When the (100) facet of half-Heusler IrMnSb (half a layer of Ir termination above MnSb) is calculated with r²SCAN, the mean in-plane tensile surface stress is 0.8 N/m.

When the (001) facet of monoclinic Mn₂MoP₁₂ (C2/c) (P termination above Mn) is calculated with r²SCAN, the mean in-plane tensile surface stress is 2.3 N/m.

We ran r²SCAN on the (110) facet of monoclinic O₅SrTiV (C2/c) (O termination above SrV) and found that its mean in-plane tensile surface stress is 1.8 N/m.

When the (010) facet of triclinic C₃₀H₂₆Cu₃N₄O₁₀ (P1̄) (H (out of 4 H) termination above half a layer of H, C, C, half a layer of H, C, 3 H (out of 4 H) and C) is calculated with r2SCAN+rVV10, the mean in-plane tensile surface stress is 0.0 N/m.